DFT results

Ba2VN3 (Cmce, No. 64) was studied in r2SCAN, where its rms displacement at 298 K (Ba, a) equals 0.099 Å, its rms displacement at 298 K (Ba, b) equals 0.091 Å, its rms displacement at 298 K (Ba, c) equals 0.090 Å, its rms displacement at 298 K (V, a) equals 0.067 Å, its rms displacement at 298 K (V, b) equals 0.075 Å and its rms displacement at 298 K (V, c) equals 0.066 Å.
a PbO/PtS2 heterobilayer was studied in HSE06 with r2SCAN's spin-orbit shift, where its computed lower sheet's gap equals 2.62 eV and its computed upper sheet's gap equals 3.56 eV.
Within r2SCAN+rVV10, ordered W0.75Mo0.25Se0.5S1.5 (P3m1, No. 156) is found to have a field gradient Vzz (Mo) of -8.13 ×10²¹ V/m², a field gradient's asymmetry (Mo) of 0.00, a quadrupole coupling size (Mo) of 4.33 MHz and a highest NQR line (Mo) of 1.30 MHz.
Within r2SCAN, VFe4Ni3 (Immm, No. 71) is found to have a resistivity times mean free path along worst axis of 25.9 ×10⁻¹⁶ Ω m² and a spin polarisation of current of 34 %.
CrZr2AsSe4 (C2/m, No. 12) was studied in r2SCAN+rVV10 (remark: the magnetic order is undecided), where its largest atomic moment equals 3.37 μB, its magnetisation equals 0.00 T, its size of the spin polarisation at Fermi level equals 0.00 % and its lead of parallel spins over the best other order equals -1.1 meV per magnetic atom.
Ag8Zn2In (C2/m, No. 12) was studied in r2SCAN, where its colour CIELAB (L*) equals 90, its colour CIELAB (a*) equals 4, its colour CIELAB (b*) equals 7 and its colour CIELAB (C*) equals 8.
ordered Mg0.25Cd0.75Te (Amm2, No. 38) was studied in GW (G₀W₀@r2SCAN), where its computed least direct gap equals 2.21 eV, its quasiparticle weight at valence top equals 0.78, its quasiparticle weight at conduction bottom equals 0.80, its computed band gap with spin-orbit coupling equals 1.96 eV and its computed least direct gap with spin-orbit coupling equals 1.96 eV.
LaAuInGa (F-43m, No. 216) was studied in r2SCAN, where its nearest neighbours (Au–In) equals 3.11 Å, its nearest neighbours (La–Au) equals 3.11 Å and its nearest neighbours (La–Ga) equals 3.11 Å.
Zr2Ta3Ir (P6_3/mmc, No. 194) was studied in r2SCAN, where its quadrupole coupling size (Ta) equals 711 MHz and its highest NQR line (Ta) equals 140 MHz.
Within r2SCAN+rVV10, Pd2Ir2S5 (P-1, No. 2) is found to have a net moment of 0.00 μB per atom.
Nb2Mo2AlC3 (P63/mmc) was studied in HSE06, where its elastic constant C33 equals 398.5 GPa, its elastic constant C44 equals 95.83 GPa and its Poisson's ratio (Hill average) equals 0.276.
Within r2SCAN, W7Mo4Cr (P1, No. 1) is found to have a plasma frequency of 5.12 eV, a rms Fermi velocity of 5.75 ×10⁵ m/s, a resistivity times mean free path of 11.7 ×10⁻¹⁶ Ω m², a lowest plasma frequency of 4.81 eV, a highest plasma frequency of 5.40 eV and a resistivity times mean free path along best axis of 10.7 ×10⁻¹⁶ Ω m².